First-principles data

Compound, Symmetry, Method, Formation energy [eV per atom]
InZrTe, P4/nmm, r2SCAN, -0.69
ScRhS, F-43m, RPA@r2SCAN, -1.06